DFT results

When Y2In2SeS5 in Cm, No. 8 is calculated with optB88-vdW, the calculated Eg (direct) is 0.606 eV.
We ran hybrid DFT (HSE06) on the random-alloy phase of ScxY1−xN (x = 0.631) in Fm-3m, No. 225 and found that its calculated bandgap energy is 1.02 eV.
We ran MS2 on HfIr7 in Fm-3m, No. 225 and found that its DOS within ~0.2 eV of EF is 0.723 states/eV per atom.
When La0.67Hf0.25Ta0.08O1.7 glass is calculated with r2SCAN+rVV10 (remark: a learned potential made the glass), the glass-limit thermal conductivity at room temperature from Cahill's formula is 0.75 W/m-K, the high-temperature amorphous limit of thermal conductivity (Cahill–Pohl) is 0.81 W/m-K, the longitudinal acoustic velocity is 4.53 km/s and the shear wave speed is 2.21 km/s.
We ran HSE06 + spin-orbit coupling on MgB2C2 in Cmce, No. 64 and found that its Seebeck coefficient S (undoped, DOS scattering, 900 K) is -327 μV K⁻¹.
We ran r2SCAN + spin-orbit coupling on C4H6ClCuN10 in P2/c (remark: The undoped crystal's own electrons and holes change the coefficient by 10 μV/K or more up to 10¹⁸ per cm³ at 300 K, up to 10²⁰ at 600 K and up to 10²⁰ at 900 K, and the second set's often at heavier doping and lower temperature too. Those values hang on the gap, and on giving electrons and holes the same relaxation time. r2SCAN usually makes a gap too narrow. HSE06 gives these bands a gap of 1.34 eV; The holes are so heavy that they may hop rather than move in bands, which the calculation assumes) and found that its 300 K thermoelectric power (TEP) without doping is 259 μV K⁻¹, its 600 K thermoelectric power (TEP) without doping is 223 μV K⁻¹ and its 900 K thermoelectric power (TEP) without doping is 178 μV K⁻¹.
When Li2Hg(HF2)F4 in C2/m, No. 12 is calculated with DFT (r2SCAN), the ⟨q_Bader⟩(Li) is 0.92 e, the ⟨q_Bader⟩(Hg) is 1.62 e, the ⟨q_Bader⟩(H) is 0.73 e and the ⟨q_Bader⟩(F) is -0.70 e.
We ran DFT (r2SCAN) on Mg2Pt6B in P4/mmm, No. 123 and found that its Drude plasma frequency is 3.67 eV, its rms electron group velocity at EF is 4.08 ×10⁵ m/s, its resistivity–mean free path product (ρλ) is 16.8 ×10⁻¹⁶ Ω m², its lowest free-carrier plasma energy is 3.46 eV, its maximum plasma frequency is 4.04 eV and its product of resistivity and electron mean free path along the most favourable axis is 15.2 ×10⁻¹⁶ Ω m².